DFT results

When the InAlP (43.75% In)/GaAsP (25% P) heterojunction grown on GaAs(001) is calculated with HSE06+SOC, the valence band lineup (In0.4375Al0.5625P measured from GaAs0.75P0.25) is -0.733 eV, the calculated bandgap of In0.4375Al0.5625P is 2.18 eV and the calculated bandgap of GaAs0.75P0.25 is 1.51 eV.
We ran a dielectric-dependent hybrid+SOC on the La0.5Y0.5ScO3/PbSn0.5Ti0.5O3 heterojunction grown on PbSn0.5Ti0.5O3(001) and found that its valence band lineup (La0.5Y0.5ScO3 measured from PbSn0.5Ti0.5O3) is -0.815 eV, its calculated bandgap of La0.5Y0.5ScO3 is 6.299 eV and its calculated bandgap of PbSn0.5Ti0.5O3 is 3.298 eV.
We ran a dielectric-dependent hybrid+SOC on the PbHf0.5Ti0.5O3/AgSbO3 heterojunction grown on SrTiO3(001) and found that its valence band lineup (PbHf0.5Ti0.5O3 measured from AgSbO3) is 0.471 eV, its calculated bandgap of PbHf0.5Ti0.5O3 is 3.064 eV and its calculated bandgap of AgSbO3 is 0.999 eV.
When Zn0.5625Cd0.4375S/GaP0.5625Sb0.4375 on GaAs(110) is calculated with HSE06+SOC, the valence band lineup (Zn0.5625Cd0.4375S measured from GaP0.5625Sb0.4375) is -1.814 eV, the calculated bandgap of Zn0.5625Cd0.4375S is 2.556 eV and the calculated bandgap of GaP0.5625Sb0.4375 is 1.209 eV.
We ran HSE06+SOC on the In0.0625Al0.5Ga0.4375N/GaN heterojunction grown on GaN(0001) (remark: this method failed a lab check: barrier for holes) and found that its valence band lineup (In0.0625Al0.5Ga0.4375N measured from GaN) is -0.217 eV.
When the KNbO3/CaTiO3 heterojunction grown on LaAl0.75Lu0.25O3(001) is calculated with a dielectric-dependent hybrid+SOC, the valence band lineup (KNbO3 measured from CaTiO3) is -0.007 eV, the calculated bandgap of KNbO3 is 2.993 eV and the calculated bandgap of CaTiO3 is 3.858 eV.
When the KTa0.25Sb0.75O3/PbTi0.25Ge0.75O3 heterojunction grown on LSAT(001) is calculated with a dielectric-dependent hybrid+SOC, the valence band lineup (KTa0.25Sb0.75O3 measured from PbTi0.25Ge0.75O3) is -1.645 eV, the calculated bandgap of KTa0.25Sb0.75O3 is 3.871 eV and the calculated bandgap of PbTi0.25Ge0.75O3 is 2.773 eV.
We ran HSE06+SOC on the Ge/AlAsP (50% P) heterojunction grown on Ge(110) and found that its valence band lineup (Ge measured from AlAs0.5P0.5) is 1.430 eV, its calculated bandgap of Ge is 0.716 eV and its calculated bandgap of AlAs0.5P0.5 is 2.000 eV.